Computed values

Rb3AcNb2O8 (P-3m1, trigonal) by r²SCAN shifted to the HSE06 gap => energy at which direct absorption first reaches 1 per micrometre 6.04 eV, calculated onset energy in excess of the band gap Eg 0.31 eV, energy at which direct absorption first reaches 10 per micrometre 6.39 eV, absorption coefficient at 589 nm from direct transitions 0.00 per μm, ideal solar cell efficiency η (thickness L = 0.5 μm, direct absorption) 0.0 %
CeAgO(AsO4) (C2/c, monoclinic) by r²SCAN shifted to the HSE06 gap => energy at which direct absorption first reaches 1 per micrometre 3.47 eV, calculated onset energy in excess of the band gap Eg 0.20 eV, energy at which direct absorption first reaches 10 per micrometre 3.58 eV, absorption coefficient at 589 nm from direct transitions 0.00 per μm, ideal solar cell efficiency η (thickness L = 0.5 μm, direct absorption) 1.5 %
Ca5MnO6 (C2/m, monoclinic) by r²SCAN+U shifted to the HSE06 gap => energy at which direct absorption first reaches 1 per micrometre 5.43 eV, calculated onset energy in excess of the band gap Eg 0.98 eV, energy at which direct absorption first reaches 10 per micrometre 5.88 eV, absorption coefficient at 589 nm from direct transitions 0.00 per μm, ideal solar cell efficiency η (thickness L = 0.5 μm, direct absorption) 0.0 %
Cs2LiCaCl5 (Cmc21) by r²SCAN+rVV10 shifted to the HSE06 gap => energy at which direct absorption first reaches 1 per micrometre 6.68 eV, calculated onset energy in excess of the band gap Eg 0.23 eV, energy at which direct absorption first reaches 10 per micrometre 7.48 eV, absorption coefficient at 589 nm from direct transitions 0.00 per μm, ideal solar cell efficiency η (thickness L = 0.5 μm, direct absorption) 0.0 %
AgZrO(PO4) (C2/c, monoclinic) by r²SCAN shifted to the HSE06 gap => energy at which direct absorption first reaches 1 per micrometre 5.11 eV, calculated onset energy in excess of the band gap Eg 0.40 eV, energy at which direct absorption first reaches 10 per micrometre 5.41 eV, absorption coefficient at 589 nm from direct transitions 0.00 per μm, ideal solar cell efficiency η (thickness L = 0.5 μm, direct absorption) 0.0 %
RbBiNiCl6 (P312) by r²SCAN+U+rVV10 shifted to the HSE06 gap => energy at which direct absorption first reaches 1 per micrometre 4.79 eV, calculated onset energy in excess of the band gap Eg 0.73 eV, energy at which direct absorption first reaches 10 per micrometre 4.94 eV, absorption coefficient at 589 nm from direct transitions 0.00 per μm, ideal solar cell efficiency η (thickness L = 0.5 μm, direct absorption) 0.0 %
alpha′H-Ca2SiO4 by r²SCAN shifted to the HSE06 gap => energy at which direct absorption first reaches 1 per micrometre 6.71 eV, calculated onset energy in excess of the band gap Eg 0.52 eV, energy at which direct absorption first reaches 10 per micrometre 7.40 eV, absorption coefficient at 589 nm from direct transitions 0.00 per μm, ideal solar cell efficiency η (thickness L = 0.5 μm, direct absorption) 0.0 %
Li4CoMnO6 (C2, monoclinic) by r²SCAN+U shifted to the HSE06 gap => energy at which direct absorption first reaches 1 per micrometre 3.01 eV, calculated onset energy in excess of the band gap Eg 0.03 eV, energy at which direct absorption first reaches 10 per micrometre 3.48 eV, absorption coefficient at 589 nm from direct transitions 0.00 per μm, ideal solar cell efficiency η (thickness L = 0.5 μm, direct absorption) 4.4 %
BaPb2Cl6 (P-31m) by r²SCAN+rVV10 shifted to the HSE06 gap => energy at which direct absorption first reaches 1 per micrometre 4.98 eV, calculated onset energy in excess of the band gap Eg 0.41 eV, energy at which direct absorption first reaches 10 per micrometre 5.30 eV, absorption coefficient at 589 nm from direct transitions 0.00 per μm, ideal solar cell efficiency η (thickness L = 0.5 μm, direct absorption) 0.0 %
CaHfF6 (Cmme, orthorhombic) by r²SCAN shifted to the HSE06 gap => energy at which direct absorption first reaches 1 per micrometre 9.69 eV, calculated onset energy in excess of the band gap Eg 0.15 eV, energy at which direct absorption first reaches 10 per micrometre 9.86 eV, absorption coefficient at 589 nm from direct transitions 0.00 per μm, ideal solar cell efficiency η (thickness L = 0.5 μm, direct absorption) 0.0 %
KGaH4 (Pnma, orthorhombic) by r²SCAN shifted to the HSE06 gap => energy at which direct absorption first reaches 1 per micrometre 6.42 eV, calculated onset energy in excess of the band gap Eg 0.18 eV, energy at which direct absorption first reaches 10 per micrometre 6.55 eV, absorption coefficient at 589 nm from direct transitions 0.00 per μm, ideal solar cell efficiency η (thickness L = 0.5 μm, direct absorption) 0.0 %
C12H11IO (P-1, triclinic) by r²SCAN+rVV10 shifted to the HSE06 gap => energy at which direct absorption first reaches 1 per micrometre 4.71 eV, calculated onset energy in excess of the band gap Eg 0.16 eV, energy at which direct absorption first reaches 10 per micrometre 4.98 eV, absorption coefficient at 589 nm from direct transitions 0.00 per μm, ideal solar cell efficiency η (thickness L = 0.5 μm, direct absorption) 0.0 %
C10H14BrN3O2 (Cc) by r²SCAN+rVV10 shifted to the HSE06 gap => energy at which direct absorption first reaches 1 per micrometre 3.61 eV, calculated onset energy in excess of the band gap Eg 0.05 eV, energy at which direct absorption first reaches 10 per micrometre 3.68 eV, absorption coefficient at 589 nm from direct transitions 0.00 per μm, ideal solar cell efficiency η (thickness L = 0.5 μm, direct absorption) 0.9 %
CmNbO4 (P2/c, monoclinic) by r²SCAN shifted to the HSE06 gap => energy at which direct absorption first reaches 1 per micrometre 4.81 eV, calculated onset energy in excess of the band gap Eg 0.22 eV, energy at which direct absorption first reaches 10 per micrometre 4.93 eV, absorption coefficient at 589 nm from direct transitions 0.00 per μm, ideal solar cell efficiency η (thickness L = 0.5 μm, direct absorption) 0.0 %
C16H40As2N2Se6 (P-1) by r²SCAN+rVV10 shifted to the HSE06 gap => energy at which direct absorption first reaches 1 per micrometre 3.08 eV, calculated onset energy in excess of the band gap Eg 0.07 eV, energy at which direct absorption first reaches 10 per micrometre 3.16 eV, absorption coefficient at 589 nm from direct transitions 0.00 per μm, ideal solar cell efficiency η (thickness L = 0.5 μm, direct absorption) 3.8 %
K4CaSi3O9 (Ama2, orthorhombic) by r²SCAN shifted to the HSE06 gap => energy at which direct absorption first reaches 1 per micrometre 6.81 eV, calculated onset energy in excess of the band gap Eg 0.83 eV, energy at which direct absorption first reaches 10 per micrometre 7.83 eV, absorption coefficient at 589 nm from direct transitions 0.00 per μm, ideal solar cell efficiency η (thickness L = 0.5 μm, direct absorption) 0.0 %